Simulation summary

compound	space group	functional	result
CoNi2Si6	No. 71	LDA	conventional cell volume 222.8 Å³; number of atoms in the cell 18
CdK2Se4Si	No. 121	PBEsol	conventional cell volume (Z = 2) 503.3 Å³